Ba3SnTeS4 in Cmcm, No. 63, electrons by HSE06+SOC -> Seebeck coefficient at 600 K (doping 1e+18 per cm³) -541 μV/K, Seebeck coefficient at 600 K (doping 1e+19 per cm³) -344 μV/K, Seebeck coefficient at 600 K (doping 1e+20 per cm³) -163 μV/K, Seebeck coefficient at 600 K (doping 1e+21 per cm³) -50 μV/K
ZnAl10O16 in R3m, No. 160, holes by HSE06+SOC (remark: The holes are so heavy that they may hop rather than move in bands, which the calculation assumes) -> Seebeck coefficient at 600 K (doping 1e+18 per cm³) 802 μV/K, Seebeck coefficient at 600 K (doping 1e+19 per cm³) 604 μV/K, Seebeck coefficient at 600 K (doping 1e+20 per cm³) 405 μV/K, Seebeck coefficient at 600 K (doping 1e+21 per cm³) 205 μV/K
HfZrTiNi2Pd2As4 in Pm, No. 6, electrons by r²SCAN+SOC (remark: The undoped crystal's own electrons and holes change the coefficient by 10 μV/K or more up to 10²⁰ per cm³ at 300 K, up to 10²¹ at 600 K and up to 10²¹ at 900 K, and the second set's often at heavier doping and lower temperature too. Those values hang on the overlap, and on giving electrons and holes the same relaxation time. r2SCAN can close a real gap. HSE06 gives these bands no gap) -> Seebeck coefficient at 600 K (doping 1e+18 per cm³) -4 μV/K, Seebeck coefficient at 600 K (doping 1e+19 per cm³) -5 μV/K, Seebeck coefficient at 600 K (doping 1e+20 per cm³) -14 μV/K, Seebeck coefficient at 600 K (doping 1e+21 per cm³) -72 μV/K
NaCl3 in Pnma, No. 62, holes by r²SCAN+SOC (remark: The holes are so heavy that they may hop rather than move in bands, which the calculation assumes) -> Seebeck coefficient at 600 K (doping 1e+18 per cm³) 832 μV/K, Seebeck coefficient at 600 K (doping 1e+19 per cm³) 634 μV/K, Seebeck coefficient at 600 K (doping 1e+20 per cm³) 435 μV/K, Seebeck coefficient at 600 K (doping 1e+21 per cm³) 241 μV/K